DFT results

Formula; Symmetry; Method; Mean distance from Ni to its 12 nearest neighbours [Å]
Ta-Ni-Pd-Au compound Ta₂Ni₃PdAu₂; C222, no. 21; r²SCAN; 2.723